Calculated properties

DFT (r2SCAN) predicts that ZnBe5O6 in #31 has a unit cell volume (24 atoms) of 181.0 Å³.
CHGNet 0.3.0+D3(BJ) (machine-learned potential) gives alpha-ZrNCl a unit cell volume of 118.9 Å³ and a number of atoms in the cell of 6.
SCAN gives AlBN2 in #160 a unit cell volume (hexagonal axes, Z = 6) of 195.2 Å³ and a volume per atom of 8.134 Å³.
AM05+SOC predicts that cubic TiO2 in #225 has a unit cell volume (12 atoms) of 109.7 Å³.
r2SCAN+D4 gives C14 ScMn2 in P63/mmc a unit cell volume (Z = 4) of 198.1 Å³ and a volume per atom of 16.51 Å³.
DFT (r2SCAN) predicts that KBaAu4 in #191 has a unit cell volume of 168.4 Å³ and a number of atoms in the cell of 6.
DFT (PBEsol) predicts that Ba3Hf2ZrO9 in #65 has a unit cell volume (30 atoms) of 433.6 Å³ and a volume per atom of 14.45 Å³.
DFT (r2SCAN) predicts that Hf2VNi2Pd2As4 in #6 has a unit cell volume of 179.0 Å³ and a number of atoms in the cell of 11.